Simulation summary

| crystal | space group | theory | remark | result |
|---|---|---|---|---|
| orthorhombic LaCeTi₂O₆ | Pmn2₁ | r2SCAN+U | - | field gradient Vzz (La) -10.2 ×10²¹ V/m²; field gradient's asymmetry (La) 0.67; quadrupole coupling size (La) 51.0 MHz; highest NQR line (La) 10.4 MHz; field gradient Vzz (Ti) 6.35 ×10²¹ V/m²; field gradient's asymmetry (Ti) 0.71 |
| tetragonal Tl₂HgSnTe₄ | I4̄2m | r2SCAN with spin–orbit coupling | The undoped crystal's own electrons and holes change the coefficient by 10 μV/K or more up to 10¹⁸ per cm³ at 300 K, up to 10¹⁹ at 600 K and up to 10²⁰ at 900 K, and the second set's often at heavier doping and lower temperature too. Those values, of which some even have their sign reversed, hang on the gap, and on giving electrons and holes the same relaxation time. r2SCAN usually makes a gap too narrow. HSE06 gives these bands a gap of 0.38 eV | undoped conductivity over relaxation time (300 K) 0.062 ×10¹⁸ per Ω m s; undoped conductivity over relaxation time (600 K) 0.86 ×10¹⁸ per Ω m s; undoped conductivity over relaxation time (900 K) 2.6 ×10¹⁸ per Ω m s |
| monoclinic VSi₂O₆ | C2/c | r2SCAN+U | - | mean electron effective mass 7.10 m_e |
| triclinic C₁₈H₂₄Au₂Cl₂N₈P₂ | P1̄ | r2SCAN+rVV10 | - | electrons per atom (filled shells, Au 5d) 9.6; band centre from the valence band top (filled shells, Au 5d) -2.70 eV; electrons per atom (filled shells, C 2p) 2.9; band centre from the valence band top (filled shells, C 2p) -4.96 eV; electrons per atom (filled shells, P 3p) 2.7; band centre from the valence band top (filled shells, P 3p) -4.94 eV |